Simulation summary

[r2SCAN+U] Mg2Mn3O8 in R-3m: computed bandgap = 1.09 eV